HSEsol predicts that Zr2PtSiGe (I4/m) has a cell volume (40 atoms) of 672.6 Å³. MS-PBEl gives Rh₂ZnMg (P4/mmm, No. 123) a cell volume of 56.62 Å³, a number of formula units Z of 1 and a volume per atom of 14.16 Å³. DFT (r2SCAN) gives silver chromate (Ag₂CrO₄) (Pnma, No. 62) a cell volume of 383.6 Å³, a number of formula units Z of 4 and a volume per atom of 13.70 Å³. DFT-PBEsol predicts that MgLaNi₂Bi₂ (P-3m1, No. 164) has a cell volume of 125.7 Å³ and a number of formula units Z of 1. DFT (r2SCAN) predicts that magnesium oxide (MgO) (P3m1, No. 156) has a cell volume (Z = 11) of 210.1 Å³. DFT (r2SCAN) gives Hf₄MnPd₃ (P4/mmm, No. 123) a cell volume of 139.3 Å³ and a number of atoms in the cell of 8. r²SCAN+rVV10 gives Th₃ON₃Br (Cmcm, No. 63) a cell volume (32 atoms) of 647.4 Å³. DFT (r2SCAN) predicts that tungsten pentachloride (WCl₅) (C2/m, No. 12) has a cell volume (24 atoms) of 664.3 Å³. r²SCAN+rVV10 predicts that Fe₂Ni₃ (C2/m, No. 12) has a cell volume (10 atoms) of 109.6 Å³ and a volume per atom of 10.96 Å³. DFT (r2SCAN) gives TiCrPt₆ (P4/mmm, No. 123) a cell volume of 119.7 Å³, a number of atoms in the cell of 8 and a volume per atom of 14.96 Å³. hybrid DFT (HSE06) predicts that Al2Ga3N3O3 (Pmm2) has a cell volume (Z = 1) of 131.4 Å³. DFT-PBE predicts that B1 zirconium nitride has a cell volume (Z = 4) of 97.10 Å³. HISS predicts that Al2Ge2Se3S (Fmm2) has a cell volume (32 atoms) of 724.2 Å³. PBE+D3(BJ) predicts that In₂Ga₂Se₃Te (Cm, No. 8) has a cell volume of 451.1 Å³ and a number of formula units Z of 2. DFT (r2SCAN) gives Sc3Sb2 (R-3m) a cell volume (hexagonal axes, Z = 6) of 776.4 Å³ and a volume per atom of 25.88 Å³. r²SCAN+rVV10 gives AuVSe3 (Cmcm) a cell volume (20 atoms) of 390.8 Å³. hybrid DFT (HSE06) gives CuNi₉O₁₀ (P-1, No. 2) a cell volume (Z = 1) of 182.8 Å³. DFT (r2SCAN) gives PbGeF₆ (R-3, No. 148) a cell volume (hexagonal axes) of 301.9 Å³ and a number of formula units Z of 3. rVV10 gives NiAu₂F₈ (C2/m, No. 12) a cell volume of 305.1 Å³ and a number of atoms in the cell of 22. r²SCAN+rVV10 gives Sb₂TeS₂ (C2/m, No. 12) a cell volume of 579.0 Å³ and a number of formula units Z of 4. DFT (r2SCAN) gives CaCd₂P₂ (P-3m1, No. 164) a cell volume (Z = 1) of 112.2 Å³. DFT-PBEsol gives KO (P63/mmc) a cell volume of 141.4 Å³, a number of atoms in the cell of 8 and a volume per atom of 17.67 Å³. DFT (LDA) predicts that NiCu2Al (P4/mmm) has a cell volume (4 atoms) of 44.80 Å³. hybrid DFT (HSE06) gives Sr₂Hf₇O₁₆ (R-3, No. 148) a cell volume (hexagonal axes, 75 atoms) of 939.0 Å³. DFT-PBEsol gives Co₃Ni₃Sn₄Te₃S (Cm, No. 8) a cell volume (Z = 2) of 500.6 Å³. SCAN+rVV10 predicts that CdGe2Cl6 (C2/m) has a cell volume (18 atoms) of 445.9 Å³ and a volume per atom of 24.77 Å³. PET-OMat-S+D3(BJ) (machine-learned potential) predicts that 2H-silicon carbide (P6₃mc, No. 186) has a cell volume of 41.10 Å³ and a number of atoms in the cell of 4. PET-OMat-S (machine-learned potential) gives CoCuGeSi (Pmc2₁, No. 26) a cell volume (Z = 2) of 107.1 Å³. DFT-PBE predicts that GeZrN₂ (P-6m2, No. 187) has a cell volume (4 atoms) of 51.76 Å³. DFT (r2SCAN) predicts that LaPt2Ga2 (P4/nmm) has a cell volume of 195.1 Å³, a number of atoms in the cell of 10 and a volume per atom of 19.51 Å³. DFT (r2SCAN) predicts that LiBe2AlS4 (Pc) has a cell volume of 268.8 Å³ and a number of formula units Z of 2. DFT (r2SCAN) predicts that AuCu₂S₂ (I4/mmm, No. 139) has a cell volume (Z = 2) of 171.0 Å³ and a volume per atom of 17.10 Å³.